At the GGA-PBE level, L10 NiPt [#123] shows a unit-cell volume (Z = 1) of 26.80 Å³.
At the r²SCAN level, rock-salt SnTe [Fm-3m] shows a unit-cell volume of 259.2 Å³, a number of formula units Z of 4 and a volume per atom of 32.39 Å³.
According to r²SCAN, orthorhombic Mg₃MnTe₄ [#25] has a unit cell volume of 266.6 Å³ and a number of formula units Z of 1.
At the r²SCAN level, orthorhombic Sr₃MgIn [#63] shows a conventional cell volume (20 atoms) of 775.9 Å³.